{"formula": "Y6Ga2S3", "sg": "C2/m", "xc": "r²SCAN", "ΔHf [eV/atom]": -1.47}
{"formula": "tetragonal iridium aluminum oxide (IrAlO4)", "sg": "I41md, No. 109", "xc": "HSE", "ΔHf [eV/atom]": -1.65}
{"formula": "rhombohedral Ge3TeSe8", "sg": "R-3m, No. 166", "xc": "r²SCAN+rVV10", "ΔHf [eV/atom]": -0.11}
{"formula": "monoclinic intermetallic Sc2Au6In", "sg": "C2/m, No. 12", "xc": "r²SCAN", "ΔHf [eV/atom]": -0.61}
{"formula": "monoclinic intermetallic Cs2Au2CdBi2", "sg": "C2/m, No. 12", "xc": "r²SCANh", "ΔHf [eV/atom]": -0.39}
{"formula": "orthorhombic calcium niobium nitride (CaNb2N4)", "sg": "Cmcm, No. 63", "xc": "r²SCAN", "ΔHf [eV/atom]": -1.25}
{"formula": "C36 Laves phase Co2Ta", "xc": "r²SCAN", "ΔHf [eV/atom]": -0.10}
{"formula": "rhombohedral potassium lanthanum telluride (KLaTe2)", "sg": "R-3m, No. 166", "xc": "HSE", "ΔHf [eV/atom]": -1.71}
{"formula": "hexagonal AgTlSO4", "sg": "P63, No. 173", "xc": "r²SCAN", "ΔHf [eV/atom]": -1.16}
{"formula": "MoPt", "sg": "Pmma", "xc": "revPBE", "ΔHf [eV/atom]": -0.32}
{"formula": "monoclinic Y2Ba2K4Se6IBr", "sg": "Pm, No. 6", "xc": "r²SCAN", "ΔHf [eV/atom]": -2.02}
{"formula": "PdCrTaO6", "sg": "P42nm", "xc": "r²SCAN+U", "ΔHf [eV/atom]": -2.09}
{"formula": "monoclinic cesium rubidium niobium iodide (CsRbNbI6)", "sg": "C2, No. 5", "xc": "r²SCAN+rVV10", "ΔHf [eV/atom]": -1.02}
{"formula": "orthorhombic tungsten vanadium carbide (WV2C3)", "sg": "Amm2, No. 38", "xc": "PET-OMat-S (machine-learned potential)", "ΔHf [eV/atom]": -0.20}
{"formula": "MnScSb2", "sg": "P-3m1", "xc": "PET-OMat-S (machine-learned potential)", "ΔHf [eV/atom]": -0.44}
{"formula": "orthorhombic francium silver fluoride (FrAgF5)", "sg": "Immm, No. 71", "xc": "r²SCAN", "ΔHf [eV/atom]": -1.68}
{"formula": "Sr2Sn2Bi", "sg": "Cmmm", "xc": "MACE-MPA-0 (machine-learned potential)", "ΔHf [eV/atom]": -0.58}
{"formula": "monoclinic Li2N2C2SO", "sg": "Pm, No. 6", "xc": "r²SCAN+D3(BJ)", "ΔHf [eV/atom]": -0.81}
{"formula": "tetragonal rubidium barium niobium oxide (RbBaNbO4)", "sg": "P4/nmm, No. 129", "xc": "r²SCAN", "ΔHf [eV/atom]": -2.86}
{"formula": "cubic potassium uranium bromide (K2UBr6)", "sg": "Fm-3m, No. 225", "xc": "HSE", "ΔHf [eV/atom]": -1.77}
{"formula": "orthorhombic zirconium platinum silicide (Zr2PtSi2)", "sg": "Immm, No. 71", "xc": "HSE", "remark": "doubtful: it includes the strain energy of another functional's geometry", "ΔHf [eV/atom]": -1.17}
{"formula": "monoclinic Hg2Ge2Bi3As", "sg": "C2, No. 5", "xc": "PET-OMat-S (machine-learned potential)", "ΔHf [eV/atom]": 0.17}
{"formula": "Nb3Mn", "sg": "Fm-3m", "xc": "r²SCAN", "ΔHf [eV/atom]": 0.07}
{"formula": "tetragonal BeSiSb2", "sg": "I-42d, No. 122", "xc": "LAK", "remark": "doubtful: it includes the strain energy of another functional's geometry", "ΔHf [eV/atom]": 0.07}